Boltzmann equation in PET-MAD, on a structure that the potential relaxed and DFT didn't, with Sb's mass set to 92.9 gives AlSbO4 [I41md] (temperature: 300, mass of: Sb, mass: 92.9) a share of the lattice thermal conductivity that is tunnelling between modes at 300 K by the Boltzmann equation in a learned potential, with one element's mass changed of 1.95 %, a share of the heat-carrying phonons' scattering that is by four-phonon collisions at 300 K by the Boltzmann equation in a learned potential, with one element's mass changed of 2.2 %, a free path beyond which half of the heat is carried at 300 K by the Boltzmann equation in a learned potential, with one element's mass changed of 57.4 nm, a lattice thermal conductivity along a at 300 K by the Boltzmann equation in a learned potential, with one element's mass changed of 25.68 W/(m K), a lattice thermal conductivity along b at 300 K by the Boltzmann equation in a learned potential, with one element's mass changed of 25.68 W/(m K) and a lattice thermal conductivity along c at 300 K by the Boltzmann equation in a learned potential, with one element's mass changed of 33.90 W/(m K).
Boltzmann equation in PET-MAD, on a structure that the potential relaxed and DFT didn't, with S's mass set to 24 gives HgCdZnS3 [Imm2, #44] (temperature: 300, mass of: S, mass: 24.0) a share of the lattice thermal conductivity that is tunnelling between modes at 300 K by the Boltzmann equation in a learned potential, with one element's mass changed of 8.81 %, a share of the heat-carrying phonons' scattering that is by four-phonon collisions at 300 K by the Boltzmann equation in a learned potential, with one element's mass changed of 24.6 %, a free path beyond which half of the heat is carried at 300 K by the Boltzmann equation in a learned potential, with one element's mass changed of 8.0 nm, a lattice thermal conductivity along a at 300 K by the Boltzmann equation in a learned potential, with one element's mass changed of 2.08 W/(m K), a lattice thermal conductivity along b at 300 K by the Boltzmann equation in a learned potential, with one element's mass changed of 1.95 W/(m K) and a lattice thermal conductivity along c at 300 K by the Boltzmann equation in a learned potential, with one element's mass changed of 0.61 W/(m K).